Computed values

With DFT (r2SCAN), we obtain for orthorhombic Si₂C₅ (space group Pna2₁, no. 33) a percentage of the positive CTE contribution offset by negative-Grüneisen modes at 300 K (r2SCAN) of 5 %, a r²SCAN coefficient of thermal expansion along the direction of lowest expansion at 300 K of 5.2 ppm/°C and a largest principal value of the r²SCAN thermal expansion tensor at 300 K of 17.9 ppm/°C. Calculations on triclinic ferric titanate (Fe₂TiO₅) (space group P1̄, no. 2) with r2SCAN+U, with HSE06's ε∞ yield a static k value of 37.3. Calculations on neutral P on the Ga site (P_{Ga}) (site 2 of 2) in tetragonal In₃Ga₃Al₂P₈ (space group P4̄, no. 81) (32-atom supercell) with hybrid DFT (HSE06) yield a computed HOMO-LUMO gap of 0.000 eV and a largest local magnetic moment (spin contribution) of 0.000 μB. Calculations on rhombohedral Sc₃In₃ZrSe₈ (space group R3̄m, no. 166) with PET-OMAD-S+D3(BJ) (machine-learned potential) yield a formation energy of -1.20 eV/atom. With DFT (r2SCAN), we obtain for a disordered solid solution of CuGaSe₀.₇₅S₁.₂₅ (space group I4̄2d, no. 122) a formation energy of -0.65 eV/atom. Calculations on trigonal SrMg₂F₆ (space group P3̄1m, no. 162) with DFT (r2SCAN) yield a static k value of 6.0. Calculations on Zn2Cr3O8 (space group P63mc) with r2SCAN+U yield an elastic modulus c11 of 334 GPa, an elastic modulus c12 of 133 GPa, an elastic modulus c13 of 103 GPa, an elastic modulus c33 of 213 GPa and an elastic modulus c44 of 36.5 GPa. With DFT (r2SCAN), we obtain for tetragonal Ni₂Pd₃Cu (space group P4/mmm, no. 123) an average Bader volume of Ni of 10.8 Å³, an average Bader volume of Pd of 15.2 Å³ and an average Bader volume of Cu of 11.1 Å³. Calculations on MgGaAlTeSe3 (space group P1) with r2SCAN with spin–orbit coupling yield a bandgap (r2SCAN, SOC included) of 2.38 eV. With HSEsol, we obtain for orthorhombic YCo (space group Cmcm, no. 63) a density of states N(E) averaged over approximately EF ± 0.2 eV of 0.485 states/eV per atom and a mean Fermi speed of 4.075 10⁵ m/s. With DFT (r2SCAN), we obtain for the (10-13) surface of TbPt2Sn (space group P63/mmc) (ending in Sn over TbPt2 and, on the other side, ending in TbPt2 over Sn) a surface energy averaged over both terminations of 1.29 J/m² and a mean tensile surface stress τ (in-plane average) of 1.2 N/m. Calculations on a neutral Ge vacancy in SrCa2In2Ge (space group Cmcm) (36-atom cell) with DFT (r2SCAN) yield a density of states N(E) averaged over approximately EF ± 0.4 eV of 0.441 states/eV per atom. Calculations on orthorhombic Zr₂Co₂Cu (space group Immm, no. 71) with DFT (r2SCAN) (remark: doubtful: the average over energy may be far from the value at the Fermi level itself, and can even change the other way) yield a density of states N(E) averaged over approximately EF ± 0.2 eV of 0.849 states/eV per atom. With DFT (r2SCAN), we obtain for tetragonal SrEuGe₂N₄ (space group I4̄, no. 82) a density of states effective mass for electrons of 0.19 m_0, an effective density of states for electrons at T = 300 K of 2.1e+18 cm^-3, a spacing of the two lowest conduction bands in the spin channel of the CBM of 0.54 eV, an energy separation to the opposite-spin conduction band minimum of 0.20 eV, a hole DOS mass mdh of 39 m_0 and a hole effective density of states (Nv) at 300 K of 6e+21 cm^-3. Calculations on tetragonal Mg₂CuInS₄ (space group I4̄2m, no. 121) with MACE-MPA-0 (machine-learned potential) yield a C44 of 31.26 GPa, a ν_VRH of 0.333, an aggregate compressional wave velocity VP of 5.202 km s⁻¹, a speed of sound (shear waves, polycrystal) of 2.601 km s⁻¹ and an elastic-constant Debye temperature TD of 307.4 K. Calculations on cubic Cd₄As₂Br₃ (space group Pa3̄, no. 205) with hybrid DFT (HSE06) yield a computed Eg of 1.82 eV. Calculations on orthorhombic Ba₂Ru₃O₉(OH) (space group P2₁2₁2₁, no. 19) with r2SCAN shifted to the HSE06 gap yield a long-wavelength index of refraction of 2.63, an electronic part of the relative permittivity (εel) of 6.90, a n(589 nm) of 3.68, an optical anisotropy Δn in the long-wavelength limit of 0.481, a birefringence at 589 nm of 1.316 and an optical absorption edge at 1 μm⁻¹ (direct transitions only) of 1.79 eV. With r2SCAN+rVV10, we obtain for hexagonal Ca₃AsP₂ (space group P6̄2m, no. 189) a ρ of 2.89 g cm⁻³, a formation energy ΔEcp relative to the most competing phases of 10 meV atom⁻¹ and an E_coh of 4.08 eV/atom. Calculations on hexagonal Zr₂RuGa₃ (space group P6₃/mmc, no. 194) with DFT (r2SCAN) yield a formation energy of -0.65 eV/atom. With r2SCAN+rVV10, we obtain for an Ag atom occupying a Pt lattice site (Ag_{Pt}) in tetragonal CoPtNiAl₃ (space group P4/mmm, no. 123) (substituted fraction x = 1/8) a ΔE_sub of 1.87 eV. With r2SCAN+rVV10, we obtain for triclinic C₁₄H₁₄O₂ (space group P1̄, no. 2) an electron effective mass along a direction 2° from [100] of 1.7 m_0, an electron effective mass m* along a direction tilted 3° from the reciprocal axis b* of 2.9 m_0 and an electron effective mass in a direction tilted 6 degrees from the perpendicular to the ab plane of 26 m_0. With DFT (r2SCAN), we obtain for a film of Sr on CdTe(110) a specific interfacial energy of -3.60 J/m². With r2SCAN+rVV10, we obtain for monoclinic bismuth oxyselenide (Bi₂O₂Se) (space group C2/c, no. 15) an elastic modulus c44 of 3.7 GPa, an elastic modulus c55 of 34.7 GPa, an elastic modulus c66 of 17.2 GPa, an elastic modulus c15 of -5.2 GPa, an elastic modulus c25 of -1.8 GPa and an elastic modulus c35 of -19.5 GPa. Calculations on orthorhombic Ba₂MgZrS₅ (space group Cmc2₁, no. 36) with r2SCAN+rVV10 yield a formation energy of -2.09 eV/atom. Calculations on PbMgO3 (space group R3c) with DFT (r2SCAN) (remark: without LO-TO splitting) yield a highest optical phonon frequency at Γ of 585 cm^-1. Calculations on rhombohedral K₄SeTe (space group R3̄m, no. 166) with DFT (r2SCAN) yield a me* of 0.33 m_0. With DFT (r2SCAN), we obtain for tetragonal Sc₄NiCu₃ (space group P4/mmm, no. 123) a G of 43.5 GPa, a Young's modulus E of 114 GPa, a Poisson's ratio of 0.31, a ρ of 5.37 g cm⁻³, a K of 101 GPa and an A^U of 0.09. Calculations on Ta5Ru3 (space group Cmmm) with PET-OMat-S (machine-learned potential) yield a wavenumber of the lowest-lying optical phonon at the Brillouin zone centre (negative if imaginary) of 100.5 cm^-1. Calculations on hexagonal MoO₂F (space group P6₃/m, no. 176) with r2SCAN+U yield a bulk modulus B of 27 GPa. Calculations on Cs4AuICl2 (space group I4/mmm) with r2SCAN+rVV10 yield a number of electrons in occupied 3p states per Cl atom of 5.8 and an occupied Cl 3p band center relative to the valence band maximum of -1.58 eV. With MS0, we obtain for a Si atom occupying a Bi lattice site (Si_{Bi}) (site 3 of 3) in monoclinic Bi₃InS₆ (space group Cm, no. 8) (substituted fraction x = 1/9) (remark: doubtful: it includes the strain energy of another functional's geometry) a ΔE_sub of 0.68 eV. Calculations on monoclinic Cs₂Na₂ThSe₄ (space group C2/m, no. 12) with r2SCAN+rVV10 shifted to the HSE06 gap yield a RI at 589 nm (11° from the c axis) of 2.21, a RI at 589 nm (vibration direction 31° from a) of 2.31 and a n (E ∥ b, λ = 589 nm) of 2.33.